compound, space group, system, method, remark, result
Mn3AlB4, Pmmm, "(001) biaxial strain, ε = -1%", r2SCAN+rVV10, doubtful, volume per atom 8.7 Å3/atom
ZnMoTeO6, P2_12_12, "neutral vacant oxygen site (Va_O), Wyckoff 4c, x = 0.22, y = 0.67, z = 0.11, oxygen-rich", r2SCAN+rVV10, -, unrelaxed defect formation energy 4.22 eV; ΔM_net 0.0 Bohr magnetons
La6GeTe7, P2_1, -, r2SCAN+rVV10, -, magnetic moment per atom 0.00 μB per atom
Sc3Ag4Al2, C2/m, -, DFT-r2SCAN, -, bare intraband plasma frequency ħω_p 3.98 eV; lowest principal unscreened plasma frequency 3.26 eV; lowest plasmon excitation energy 11.94 eV; localised surface plasmon Q factor (−ε_1/ε_2) for 633 nm light 0.49; solar absorptance at zero transmittance 39 %; daylight transmittance of a 10 nm film 37 %
Ba3Er2Cu2PtO10, C2/m, -, DFT-r2SCAN, -, vibrational free energy at 50 K 53 meV per atom; vibrational free energy at 100 K 51 meV per atom; vibrational free energy at 200 K 38 meV per atom; vibrational free energy at 298 K 16 meV per atom; vibrational free energy at 600 K -88 meV per atom; vibrational free energy at 1000 K -282 meV per atom
TiWAs4, Cm, -, DFT-r2SCAN, "metallic, and in good metals electrons carry most of the heat", ratio of bulk to shear moduli (K/G) 1.32; compressional wave velocity 5.60 km s⁻¹; transverse sound velocity 3.44 km s⁻¹; mean acoustic wave velocity 3.79 km s⁻¹; Debye characteristic temperature 437 K; minimum lattice contribution to the thermal conductivity 1.0 W/(m K)
Zn3Al2S6, R3, 300 K, DFT-r2SCAN, -, a-axis lattice thermal conductivity of a single 100 nm grain 4.4 W/(m K); b-axis κ_ph within one 100 nm crystallite 4.4 W/(m K); lattice thermal conductivity along the c axis within a single 100 nm grain 3.7 W/(m K)
Fe2RuZnN, P4/mmm, -, DFT-r2SCAN, -, ΔE_f -0.03 eV/atom
Sr2Zn3InAl4, P-4m2, "neutral Zn vacancy (4-fold site), 30-atom cell, from the pure elements", DFT-PBEsol, -, E_f 1.22 eV
CuPdO2, Pmna, -, r2SCAN+U, -, mass per unit volume 7.23 g/cm^3; energy relative to competing phases -38 meV per atom
Ta3MoZn2C2, P3m1, -, MACE-MPA-0 (machine-learned potential), -, volume per atom 14.2 Å3/atom
Sc2Nb3Cu, P4/mmm, -, DFT-r2SCAN, -, magnetic moment per atom 0.00 μB per atom